Simulation summary

PBE run on ScAg2 (I4/mmm, No. 139) finished: conventional cell volume = 114.1 Å³, number of atoms in the cell = 6, volume per atom = 19.02 Å³
PBEsol run on InYGa (P-62m, No. 189) finished: conventional cell volume (9 atoms) = 199.8 Å³
HSE06+D3(BJ) run on NbS2 (R-3m, No. 166) finished: conventional cell volume (hexagonal axes) = 165.4 Å³, number of atoms in the cell = 9
r²SCAN+rVV10 run on L12 ZrIr3 finished: conventional cell volume (Z = 1) = 61.32 Å³
r²SCAN+rVV10 run on Rb2MgPdF6 (I4/mmm, No. 139) finished: conventional cell volume (Z = 2) = 301.8 Å³
r2SCAN run on Ca2BN2 (R-3m, No. 166) finished: conventional cell volume (hexagonal axes) = 313.4 Å³, number of formula units Z = 3
r²SCAN+rVV10 run on SrZrSe3 (Pnma) finished: conventional cell volume (20 atoms) = 515.0 Å³
r2SCAN run on CrRu5 (P-62m, No. 189) finished: conventional cell volume = 79.34 Å³, number of atoms in the cell = 6
PBE+U run on NaCu3Cr2F12 (Cmmm) finished: conventional cell volume = 461.9 Å³, number of formula units Z = 2, volume per atom = 12.83 Å³
HSE06 run on TiV2Mo (F-43m, No. 216) finished: conventional cell volume (16 atoms) = 230.0 Å³
BEEF-vdW run on 3R-TaSe2 (R3m) finished: conventional cell volume (hexagonal axes) = 216.3 Å³, number of formula units Z = 3
r2SCAN run on Sc2FeIn (P4/mmm, No. 123) finished: conventional cell volume (4 atoms) = 74.52 Å³, volume per atom = 18.63 Å³